| compound | space group | system | functional | strain energy per atom [meV/atom] | avg. in-plane stress (+ = tension) [GPa] |
|---|---|---|---|---|---|
| Ta5Pt | C2/m, no. 12 | +1.5% equibiaxial strain in (100), other strain components zero | SevenNet-0 (machine-learned potential) | 10.64 | 6.141 |